Calculated properties

tetradymite-type Sb2Te2Se (R-3m), holes | HSE06+SOC | thermoelectric power (TEP) at 900 K with doping of 1e+19 per cubic centimetre 206 μV K⁻¹ | thermoelectric power (TEP) at 900 K with doping of 1e+20 per cubic centimetre 228 μV K⁻¹ | thermoelectric power (TEP) at 900 K with doping of 1e+21 per cubic centimetre 96 μV K⁻¹
Ag<sub>2</sub>SnSiTe<sub>4</sub> (Fmm2), electrons in the conduction band | HSE06+SOC | thermoelectric power (TEP) at 900 K with doping of 1e+18 per cubic centimetre -313 μV K⁻¹ | thermoelectric power (TEP) at 900 K with doping of 1e+19 per cubic centimetre -300 μV K⁻¹ | thermoelectric power (TEP) at 900 K with doping of 1e+20 per cubic centimetre -177 μV K⁻¹
Ba2ZnF6 (I4/mmm), holes | HSE06+SOC | thermoelectric power (TEP) at 900 K with doping of 1e+18 per cubic centimetre 847 μV K⁻¹ | thermoelectric power (TEP) at 900 K with doping of 1e+19 per cubic centimetre 648 μV K⁻¹ | thermoelectric power (TEP) at 900 K with doping of 1e+20 per cubic centimetre 450 μV K⁻¹ | thermoelectric power (TEP) at 900 K with doping of 1e+21 per cubic centimetre 248 μV K⁻¹
Ca(AsF<sub>6</sub>)<sub>2</sub> (P-4m2), free holes | HSE06+SOC (remark: The holes are so heavy that they may hop rather than move in bands, which the calculation assumes) | thermoelectric power (TEP) at 900 K with doping of 1e+18 per cubic centimetre 884 μV K⁻¹ | thermoelectric power (TEP) at 900 K with doping of 1e+19 per cubic centimetre 685 μV K⁻¹ | thermoelectric power (TEP) at 900 K with doping of 1e+20 per cubic centimetre 487 μV K⁻¹ | thermoelectric power (TEP) at 900 K with doping of 1e+21 per cubic centimetre 289 μV K⁻¹
SrBi<sub>2</sub>F<sub>8</sub> (strontium bismuth fluoride) (C2/m), free holes | r²SCAN+SOC | thermoelectric power (TEP) at 900 K with doping of 1e+18 per cubic centimetre 760 μV K⁻¹ | thermoelectric power (TEP) at 900 K with doping of 1e+19 per cubic centimetre 562 μV K⁻¹ | thermoelectric power (TEP) at 900 K with doping of 1e+20 per cubic centimetre 364 μV K⁻¹ | thermoelectric power (TEP) at 900 K with doping of 1e+21 per cubic centimetre 171 μV K⁻¹
Li<sub>2</sub>SnSe<sub>3</sub> (lithium tin selenide) (Cc), free holes | HSE06+SOC | thermoelectric power (TEP) at 900 K with doping of 1e+18 per cubic centimetre 678 μV K⁻¹ | thermoelectric power (TEP) at 900 K with doping of 1e+19 per cubic centimetre 480 μV K⁻¹ | thermoelectric power (TEP) at 900 K with doping of 1e+20 per cubic centimetre 288 μV K⁻¹ | thermoelectric power (TEP) at 900 K with doping of 1e+21 per cubic centimetre 122 μV K⁻¹
PrPt3B (P4mm), holes | HSE06 | thermoelectric power (TEP) at 900 K with doping of 1e+18 per cubic centimetre 1 μV K⁻¹ | thermoelectric power (TEP) at 900 K with doping of 1e+19 per cubic centimetre 1 μV K⁻¹ | thermoelectric power (TEP) at 900 K with doping of 1e+20 per cubic centimetre 2 μV K⁻¹ | thermoelectric power (TEP) at 900 K with doping of 1e+21 per cubic centimetre 6 μV K⁻¹
MgAl<sub>2</sub>SiN<sub>4</sub> (I-42m), free holes | r²SCAN+SOC | thermoelectric power (TEP) at 900 K with doping of 1e+18 per cubic centimetre 874 μV K⁻¹ | thermoelectric power (TEP) at 900 K with doping of 1e+19 per cubic centimetre 676 μV K⁻¹ | thermoelectric power (TEP) at 900 K with doping of 1e+20 per cubic centimetre 477 μV K⁻¹ | thermoelectric power (TEP) at 900 K with doping of 1e+21 per cubic centimetre 280 μV K⁻¹
LaAgSb<sub>2</sub> (lanthanum silver antimonide) (P4/nmm), free holes | r²SCAN+SOC (remark: The undoped crystal's own electrons and holes change the coefficient by 10 μV/K or more up to 10²¹ per cm³ at 300 K, up to 10²¹ at 600 K and up to 10²¹ at 900 K, and the second set's often at heavier doping and lower temperature too. Those values, of which some even have their sign reversed, hang on the overlap, and on giving electrons and holes the same relaxation time. r2SCAN can close a real gap) | thermoelectric power (TEP) at 900 K with doping of 1e+21 per cubic centimetre -39 μV K⁻¹
Ag<sub>2</sub>HgSiSe<sub>2</sub>S<sub>2</sub> (Fmm2), free holes | r²SCAN+SOC (remark: The undoped crystal's own electrons and holes change the coefficient by 10 μV/K or more up to 10¹⁸ per cm³ at 600 K and up to 10¹⁹ at 900 K, and the second set's often at heavier doping and lower temperature too. Those values, of which some even have their sign reversed, hang on the gap, and on giving electrons and holes the same relaxation time. r2SCAN usually makes a gap too narrow. HSE06 gives these bands a gap of 1.08 eV) | thermoelectric power (TEP) at 900 K with doping of 1e+18 per cubic centimetre -158 μV K⁻¹ | thermoelectric power (TEP) at 900 K with doping of 1e+19 per cubic centimetre 221 μV K⁻¹ | thermoelectric power (TEP) at 900 K with doping of 1e+20 per cubic centimetre 300 μV K⁻¹ | thermoelectric power (TEP) at 900 K with doping of 1e+21 per cubic centimetre 136 μV K⁻¹
Ba(ClO3)2·H2O (C2/c), electrons | HSE06+SOC | thermoelectric power (TEP) at 900 K with doping of 1e+18 per cubic centimetre -798 μV K⁻¹ | thermoelectric power (TEP) at 900 K with doping of 1e+19 per cubic centimetre -599 μV K⁻¹ | thermoelectric power (TEP) at 900 K with doping of 1e+20 per cubic centimetre -401 μV K⁻¹ | thermoelectric power (TEP) at 900 K with doping of 1e+21 per cubic centimetre -203 μV K⁻¹
B2 ZrRu (Pm-3m), electrons | r²SCAN+SOC (remark: The undoped crystal's own electrons and holes change the coefficient by 10 μV/K or more up to 10²¹ per cm³ at 300 K, up to 10²¹ at 600 K and up to 10²¹ at 900 K, and the second set's often at heavier doping and lower temperature too. Those values, of which some even have their sign reversed, hang on the overlap, and on giving electrons and holes the same relaxation time. HSE06 gives these bands no gap) | thermoelectric power (TEP) at 900 K with doping of 1e+18 per cubic centimetre 8 μV K⁻¹ | thermoelectric power (TEP) at 900 K with doping of 1e+19 per cubic centimetre 8 μV K⁻¹ | thermoelectric power (TEP) at 900 K with doping of 1e+20 per cubic centimetre 8 μV K⁻¹ | thermoelectric power (TEP) at 900 K with doping of 1e+21 per cubic centimetre 4 μV K⁻¹
SnSe<sub>5</sub> (tin selenide) (C2/m), electrons in the conduction band | r²SCAN+SOC (remark: The undoped crystal's own electrons and holes change the coefficient by 10 μV/K or more up to 10¹⁸ per cm³ at 600 K and up to 10¹⁹ at 900 K, and the second set's often at heavier doping and lower temperature too. Those values hang on the gap, and on giving electrons and holes the same relaxation time. r2SCAN usually makes a gap too narrow. HSE06 gives these bands a gap of 0.76 eV) | thermoelectric power (TEP) at 900 K with doping of 1e+18 per cubic centimetre -182 μV K⁻¹ | thermoelectric power (TEP) at 900 K with doping of 1e+19 per cubic centimetre -302 μV K⁻¹ | thermoelectric power (TEP) at 900 K with doping of 1e+20 per cubic centimetre -216 μV K⁻¹ | thermoelectric power (TEP) at 900 K with doping of 1e+21 per cubic centimetre -82 μV K⁻¹
cubic K2PtBr6 (Fm-3m), electrons | r²SCAN+SOC (remark: The undoped crystal's own electrons and holes change the coefficient by 10 μV/K or more up to 10¹⁸ per cm³ at 900 K, and the second set's often at heavier doping and lower temperature too. Those values hang on the gap, and on giving electrons and holes the same relaxation time. r2SCAN usually makes a gap too narrow. HSE06 gives these bands a gap of 1.94 eV) | thermoelectric power (TEP) at 900 K with doping of 1e+18 per cubic centimetre -620 μV K⁻¹ | thermoelectric power (TEP) at 900 K with doping of 1e+19 per cubic centimetre -436 μV K⁻¹ | thermoelectric power (TEP) at 900 K with doping of 1e+20 per cubic centimetre -243 μV K⁻¹ | thermoelectric power (TEP) at 900 K with doping of 1e+21 per cubic centimetre -81 μV K⁻¹
TlSb<sub>4</sub>F<sub>13</sub> (I-4), free holes | r²SCAN+SOC (remark: The holes are so heavy that they may hop rather than move in bands, which the calculation assumes) | thermoelectric power (TEP) at 900 K with doping of 1e+18 per cubic centimetre 791 μV K⁻¹ | thermoelectric power (TEP) at 900 K with doping of 1e+19 per cubic centimetre 593 μV K⁻¹ | thermoelectric power (TEP) at 900 K with doping of 1e+20 per cubic centimetre 394 μV K⁻¹ | thermoelectric power (TEP) at 900 K with doping of 1e+21 per cubic centimetre 194 μV K⁻¹
Sn2GeF8 (C2/m), holes | r²SCAN+SOC | thermoelectric power (TEP) at 900 K with doping of 1e+18 per cubic centimetre 806 μV K⁻¹ | thermoelectric power (TEP) at 900 K with doping of 1e+19 per cubic centimetre 608 μV K⁻¹ | thermoelectric power (TEP) at 900 K with doping of 1e+20 per cubic centimetre 409 μV K⁻¹ | thermoelectric power (TEP) at 900 K with doping of 1e+21 per cubic centimetre 207 μV K⁻¹